Simulation summary

According to DFT (r2SCAN), Hf₄TiZn (P4/mmm) has a density of states at the Fermi energy of 0.84 per eV per atom.